Simulation summary

[r2SCAN+rVV10] Mn3AlAs3 in P3m1: volume of the unit cell (Z = 1) = 147.2 Å³, volume per atom = 21.03 Å³
[TM] Ca2CdSi in Fm-3m: unit cell volume = 388.3 Å³, number of formula units Z = 4, volume per atom = 24.27 Å³
[DFT-PBE] TiMoN2 in P-6m2: conventional cell volume (Z = 1) = 39.72 Å³, volume per atom = 9.930 Å³
[r2SCAN+U] TlVMoCl6 in P3m1: unit cell volume = 272.9 Å³, number of atoms in the cell = 9
[MACE-MPA-0+D3(BJ) (machine-learned potential)] InTe in P-6m2: unit cell volume (8 atoms) = 281.9 Å³, volume per atom = 35.24 Å³
[DFT-r2SCAN] Mg3SeTe2 in C222: unit cell volume = 331.7 Å³, number of atoms in the cell = 12
[SevenNet-l3i5 (machine-learned potential)] MgLa3Y2 in P4/mmm: cell volume = 201.1 Å³, number of formula units Z = 1, volume per atom = 33.51 Å³
[optB86b-vdW] chalcopyrite CuInS2: unit cell volume (16 atoms) = 341.9 Å³
[AM05] Zr2VCoCu2 in C2/m: conventional cell volume (Z = 2) = 174.4 Å³
[r2SCAN+rVV10] Ac2AgS in Cmcm: unit cell volume = 482.6 Å³, number of atoms in the cell = 16
[DFT-r2SCAN] BaSi4O9 in C2/m: cell volume (56 atoms) = 814.8 Å³, volume per atom = 14.55 Å³
[DFT-r2SCAN] ReIrPt2 in P6_3/mmc: cell volume (8 atoms) = 118.4 Å³